## BaTe2 (I4/mcm, tetragonal), valence-band holes
r2SCAN+SOC results
remark: The undoped crystal's own electrons and holes change the coefficient by 10 μV/K or more up to 10¹⁸ per cm³ at 600 K and up to 10¹⁹ at 900 K, and the second set's often at heavier doping and lower temperature too. Those values hang on the gap, and on giving electrons and holes the same relaxation time. r2SCAN usually makes a gap too narrow. HSE06 gives these bands a gap of 1.06 eV
maximum power factor divided by relaxation time at 300 K: 3.9 ×10¹⁰ W/(m K² s)
maximum power factor divided by relaxation time at 600 K: 11 ×10¹⁰ W/(m K² s)
maximum power factor divided by relaxation time at 900 K: 21 ×10¹⁰ W/(m K² s)

## AuBaSbSr (F-43m, cubic), n-type carriers
r2SCAN+SOC results
remark: The undoped crystal's own electrons and holes change the coefficient by 10 μV/K or more up to 10¹⁹ per cm³ at 900 K, and the second set's often at heavier doping and lower temperature too. Those values hang on the gap, and on giving electrons and holes the same relaxation time. r2SCAN usually makes a gap too narrow. HSE06 gives these bands a gap of 0.85 eV
maximum power factor divided by relaxation time at 300 K: 25 ×10¹⁰ W/(m K² s)
maximum power factor divided by relaxation time at 600 K: 78 ×10¹⁰ W/(m K² s)
maximum power factor divided by relaxation time at 900 K: 120 ×10¹⁰ W/(m K² s)

## Ba3MgO6Pt (R-3c, rhombohedral), n-type carriers
r2SCAN+SOC results
remark: The electrons are so heavy that they may hop rather than move in bands, which the calculation assumes
maximum power factor divided by relaxation time at 300 K: 9.8 ×10¹⁰ W/(m K² s)
maximum power factor divided by relaxation time at 600 K: 11 ×10¹⁰ W/(m K² s)
maximum power factor divided by relaxation time at 900 K: 9.8 ×10¹⁰ W/(m K² s)

## O4Se3Sm4 (Amm2, orthorhombic), n-type carriers
HSE06 results
maximum power factor divided by relaxation time at 300 K: 15 ×10¹⁰ W/(m K² s)
maximum power factor divided by relaxation time at 600 K: 43 ×10¹⁰ W/(m K² s)
maximum power factor divided by relaxation time at 900 K: 71 ×10¹⁰ W/(m K² s)